CaZnGe in P63/mmc / OFR2 / unit cell volume: 126.1 Å³ / number of formula units Z: 2 / volume per atom: 21.02 Å³
Ti6SeS5 in #187 / PET-OMat-S (machine-learned potential) / unit cell volume: 182.0 Å³ / number of formula units Z: 1
Y2NiIn2Sn4 in #65 / r2SCAN+rVV10 / unit cell volume: 427.9 Å³ / number of formula units Z: 2
hexaindium heptasulfide in #11 / r2SCAN+rVV10 / unit cell volume (Z = 2): 595.7 Å³ / volume per atom: 22.91 Å³
tetragonal barium carbide / AM05 / unit cell volume (Z = 2): 135.7 Å³ / volume per atom: 22.62 Å³
CdBe3STe3 in #160 / PBEsol+U+SOC / unit cell volume (hexagonal axes, Z = 3): 541.9 Å³
MgCdBeSnS4 in #82 / DFT (r2SCAN) / unit cell volume (Z = 2): 363.9 Å³
Cs2SnCl2At2 in #139 / DFT (PBEsol) / unit cell volume (Z = 2): 590.3 Å³
ordered Sn0.5Ge2.5N4 in #216 / DFT (LDA) / unit cell volume (56 atoms): 568.6 Å³
Ir2CuB in #194 / DFT (r2SCAN) / unit cell volume (8 atoms): 95.12 Å³
ZrRuB2 in #62 / DFT (r2SCAN) / unit cell volume: 183.2 Å³ / number of formula units Z: 4 / volume per atom: 11.45 Å³
rutile hafnia / DFT (LDA) / unit cell volume: 72.56 Å³ / number of atoms in the cell: 6 / volume per atom: 12.09 Å³